Simulation summary

compound, symmetry, functional, remark, result
MnCo3Ga2, Cmmm, r2SCAN, -, unit cell volume (Z = 2) 141.4 Å³
praseodymium monoarsenide, Fm-3m, r2SCAN+rVV10, -, unit-cell volume 223.4 Å³; number of atoms in the cell 8; volume per atom 27.93 Å³
Ni5Co2Sn, I4/mmm, HSE06, doubtful, conventional cell volume 192.1 Å³; number of atoms in the cell 16
ZnCd3Se4, P-43m, r2SCAN, -, cell volume 217.9 Å³; number of formula units Z 1
In4S2Se3Te, Pm, r2SCAN+D3(BJ), -, cell volume 266.0 Å³; number of atoms in the cell 10
Pb2MgGeSe3S, Pmm2, PBEsol, -, unit cell volume 193.4 Å³; number of atoms in the cell 8
Ag2Ga2SeTe3, C2, AM05, -, cell volume V 469.8 Å³; number of formula units Z 2
uranium diarsenide, P4/nmm, r2SCAN+D4, -, unit cell volume (6 atoms) 129.7 Å³
Co3Cd3In4, R-3m, r2SCAN, -, unit cell volume (hexagonal axes) 1225 Å³; number of atoms in the cell 60
Sc2Mn2SiGe, Pmn21, r2SCAN, not the ground state, volume of the unit cell 206.4 Å³; number of formula units Z 2
VNbMo6, P4/mmm, r2SCAN, -, cell volume 124.6 Å³; number of atoms in the cell 8
Au4Sn, I4/m, PET-OMat-S (machine-learned potential), -, unit cell volume 191.9 Å³; number of atoms in the cell 10
La2Ir2AlGa2, Cm, PBEsol, -, unit-cell volume (14 atoms) 281.9 Å³
Ti2CuGe2, C2/m, r2SCAN, -, volume of the conventional unit cell (20 atoms) 302.2 Å³; volume per atom 15.11 Å³
CsRbK2Cd4As4, C2/m, r2SCAN, -, conventional cell volume 762.6 Å³; number of formula units Z 2; volume per atom 31.77 Å³
In7N2P4As, R3m, r2SCAN+D4, -, "volume of the unit cell (hexagonal axes, Z = 3) 958.5 Å³; volume per atom 22.82 Å³"